Computed values

r²SCAN+U gives La2CuFeO6 (R-3, no. 148) a phonon band centre of 302 cm-1, a Debye characteristic temperature from the first moment of the phonon spectrum of 578 K, a widest phononic band gap of 0 cm-1, a zero-point vibrational energy of 56.1 meV per atom and an isochoric specific heat capacity (298 K) of 0.414 J/(g K).
r²SCAN+U+rVV10 predicts that RbPuTiCl6 (C2/c) has an enthalpy of formation of -2.2 eV atom⁻¹.
r²SCAN+rVV10 predicts that Y6RuCl10 (P-1, no. 2) has an enthalpy of formation of -2.2 eV atom⁻¹.
r²SCAN+rVV10 gives C16H16O5 (C2, no. 5) a theoretical smallest direct gap of 2.91 eV.
rev-vdW-DF2 gives In3GaP2Sb2 (R3m, no. 160) (+3.6% (0001) biaxial strain) a density of states within about 0.2 eV of the Fermi energy of 0.060 states/eV per atom, an energy relative to the unstrained structure of 23.09 meV per atom and an average in-plane stress (tensile positive) of 3.198 GPa.
r2SCAN meta-GGA gives Mg2NbN3 (C2/c, no. 15) an E_above_hull of 0.0 meV per atom, a cohesion energy of 5.28 eV atom⁻¹ and a mass density of 4.14 g/cc.
HSE06 hybrid DFT predicts that Na2HgSiS4 (I-42m, no. 121) (-4.5% strain applied along the [110] axis) has a lowest q = 0 optical phonon frequency ν_opt (minus sign if imaginary) of 42.09 cm-1.
r2SCAN meta-GGA gives TiNiSi-type YPdAl a Fermi velocity vF of 4.52 10⁵ m/s.